Simulation summary

CaMnF6 (C2/m) was studied in r2SCAN+U, where its mean Bader basin volume (Ca) equals 12.1 Å³, its mean Bader basin volume (Mn) equals 6.1 Å³ and its mean Bader basin volume (F) equals 16.0 Å³.

Within r2SCAN meta-GGA, Ca2Au3ZnGa4 (P-4m2) is found to have a reflectance (450 nm) of 59 %, a reflectance (550 nm) of 67 %, a reflectance (633 nm) of 62 % and a reflectance (650 nm) of 60 %.

WSi2N4/PtSSe bilayer was studied in r2SCAN+rVV10 with HSE06 band edges, where its electron barrier from the lower sheet into the upper equals 0.899 eV.

orthorhombic HfBa2Se3S (Immm, orthorhombic) was studied in r2SCAN+rVV10, where its mean Bader charge (Ba) equals 1.50 e, its mean Bader charge (Hf) equals 2.15 e, its mean Bader charge (Se) equals -1.29 e and its mean Bader charge (S) equals -1.29 e.

monoclinic RbClF2 (C2/m, monoclinic) (cell parameters taken from CsClF2) was studied in DFT (PBEsol), where its lowest optical phonon at the zone centre (negative if imaginary) equals 40.14 cm⁻¹, its mean electronic relative permittivity equals 1.973 and its long-wavelength refractive index (mean over directions) equals 1.405.

triclinic Al4Gd4O11 (P1, triclinic) was studied in r2SCAN meta-GGA, where its mean Bader charge (Gd) equals 2.07 e, its mean Bader charge (Al) equals 2.33 e and its mean Bader charge (O) equals -1.60 e.

orthorhombic ordered LaAs0.25P0.75 (Cmmm, orthorhombic) was studied in r2SCAN+rVV10, where its elastic constant (C11) equals 136 GPa, its elastic constant (C12) equals 27.9 GPa, its elastic constant (C13) equals 65.2 GPa, its elastic constant (C22) equals 175 GPa, its elastic constant (C23) equals 27.9 GPa and its elastic constant (C33) equals 136 GPa.

Within r2SCAN meta-GGA, hexagonal Cu2SbTe (P-6m2, hexagonal) is found to have a states at the Fermi level per eV per atom of its element (Cu 3d) of 0.15, a states at the Fermi level per eV per atom of its element (Sb 5s) of 0.033, a states at the Fermi level per eV per atom of its element (Sb 5p) of 0.80, a states at the Fermi level per eV per atom of its element (Te 5s) of 0.038 and a states at the Fermi level per eV per atom of its element (Te 5p) of 0.38.